Simulation summary

formula, symmetry, method, result
Ba3Sr3Pb2S2, #115, revPBE, cell volume 413.1 Å³; number of atoms in the cell 10
As15Te2S16Br15, #1, HSE06+D3, unit cell volume 1173 Å³; number of atoms in the cell 48